Simulation summary

At the DFT-PBEsol level, TlBiSTe (R3m, No. 160) shows a volume of the unit cell (hexagonal axes) of 357.7 Å³ and a number of atoms in the cell of 12.
According to HSE06+D3, δ3-MoN has a volume of the unit cell (16 atoms) of 153.1 Å³.
At the DFT-r2SCAN level, ZrAuSn2 (P4/mmm) shows a volume of the unit cell (4 atoms) of 85.05 Å³.
At the rev-vdW-DF2 level, ZrPtSe2Te2 (P-3m1) shows a volume of the unit cell (Z = 1) of 149.0 Å³.
At the r2SCAN+D3(BJ) level, VSi2 (I4/mmm, No. 139) shows a volume of the unit cell (Z = 2) of 73.93 Å³ and a volume per atom of 12.32 Å³.
According to DFT-PBE, Pb2SnTiO6 (P4/mmm) has a volume of the unit cell (Z = 1) of 132.4 Å³.
At the r2SCAN+rVV10 level, C6H10O2S (Pnma, No. 62) shows a volume of the unit cell of 668.8 Å³ and a number of formula units Z of 4.
At the MACE-MPA-0 (machine-learned potential) level, Sr2AlNbO6 (I4/m, No. 87) shows a volume of the unit cell of 244.0 Å³ and a number of formula units Z of 2.
At the PET-MAD-S 1.6 (machine-learned potential) level, GaAl2P2As (P3m1, No. 156) shows a volume of the unit cell of 255.3 Å³, a number of atoms in the cell of 12 and a volume per atom of 21.27 Å³.
According to rev-vdW-DF2, Ta3TeI3Br4 (P3m1, No. 156) has a volume of the unit cell (11 atoms) of 321.3 Å³.
At the DFT-HSE06 level, MgCrCl6 (R-3, No. 148) shows a volume of the unit cell (hexagonal axes, Z = 3) of 528.0 Å³.
At the MS-PBEl level, Zr2WIn (P4/mmm, No. 123) shows a volume of the unit cell (Z = 1) of 81.65 Å³.
At the DFT-HSE06 level, MgPb3O4 (P-43m, No. 215) shows a volume of the unit cell (Z = 1) of 151.7 Å³.
According to DFT-PBEsol, ScW5 (Cmmm, No. 65) has a volume of the unit cell (12 atoms) of 193.1 Å³.
According to PET-OMat-S (machine-learned potential), ZrN (Immm, No. 71) has a volume of the unit cell (Z = 2) of 48.54 Å³ and a volume per atom of 12.13 Å³.
According to DFT-HSE06, ZrTiSe4 (P-1, No. 2) has a volume of the unit cell of 271.3 Å³, a number of formula units Z of 2 and a volume per atom of 22.61 Å³.
At the DFT-r2SCAN level, Tm2Ge2O7 (C2/m, No. 12) shows a volume of the unit cell of 298.8 Å³ and a number of formula units Z of 2.
According to DFT-r2SCAN, Dy2S3 (Pnma, No. 62) has a volume of the unit cell (Z = 4) of 429.6 Å³.
According to DFT-r2SCAN, Ba3Pd2Ge4 (C2/m) has a volume of the unit cell of 489.2 Å³ and a number of atoms in the cell of 18.
At the HSEsol level, RaSrI4 (P2_1/m, No. 11) shows a volume of the unit cell (12 atoms) of 491.2 Å³.
At the DFT-PBE level, rhombohedral Al4C3 (R-3m, No. 166) shows a volume of the unit cell (hexagonal axes, 21 atoms) of 244.9 Å³.
According to PET-OMAD-S (machine-learned potential), In5N2P2As (I-4m2, No. 119) has a volume of the unit cell (Z = 2) of 430.1 Å³.
At the PET-OMAD-S (machine-learned potential) level, Sr4SeTe3 (Cmmm, No. 65) shows a volume of the unit cell of 550.1 Å³ and a number of formula units Z of 2.
At the r2SCANh level, Ag2Zn2In2Se5S (P1) shows a volume of the unit cell of 305.9 Å³ and a number of atoms in the cell of 12.
At the DFT-r2SCAN level, SrRu2P2 (I4/mmm, No. 139) shows a volume of the unit cell (Z = 2) of 183.8 Å³ and a volume per atom of 18.38 Å³.
At the DFT-PBEsol level, Ta3TiRh4Cu16 (P-43m, No. 215) shows a volume of the unit cell of 297.0 Å³ and a number of atoms in the cell of 24.
At the HSEsol level, CaCd2AsP (P-3m1) shows a volume of the unit cell (Z = 2) of 226.2 Å³.
According to PET-MAD-S 1.6 (machine-learned potential), MgCuTeF (P4/nmm, No. 129) has a volume of the unit cell (8 atoms) of 134.2 Å³.
According to DFT-r2SCAN, SrNiAuSn2 (P4/nmm, No. 129) has a volume of the unit cell of 225.0 Å³, a number of formula units Z of 2 and a volume per atom of 22.50 Å³.
According to DFT-PBEsol, B4P3Sb (Amm2, No. 38) has a volume of the unit cell of 208.8 Å³, a number of formula units Z of 2 and a volume per atom of 13.05 Å³.
According to rVV10, ReSTe (R3m, No. 160) has a volume of the unit cell (hexagonal axes) of 196.3 Å³ and a number of atoms in the cell of 9.
According to DFT-r2SCAN, SrLa2Ga6 (P6/mmm, No. 191) has a volume of the unit cell of 219.4 Å³ and a number of formula units Z of 1.